Calculated properties

According to r²SCAN, LaCoSi in P4/nmm, #129 (remark: doubtful: the cells may be in different spin or electronic states, so their differences needn't come from the stated change) has a volume of 20 Å³/atom. At the GGA-PBEsol level, Ba4SbCl5 in Immm, #71 shows a volume of 37 Å³/atom. According to r²SCAN, Sc3RuIn3Ge2 in P-62m, #189 has a volume of 20 Å³/atom. At the r2SCAN+U level, CrSnGeO6 in P42nm, #102 shows a volume of 10 Å³/atom. At the r²SCAN level, Mn6CoIr in I4/mmm, #139 shows a volume of 13 Å³/atom. At the r²SCAN level, Ca6PtAg in Amm2, #38 shows a volume of 32 Å³/atom. At the PET-OMat-S (machine-learned potential) level, Sc2ZrAgCu2Al3 in Amm2, #38 shows a volume of 18 Å³/atom. According to r2SCAN50, In4AsSb3 in Pmm2 has a volume of 32 Å³/atom.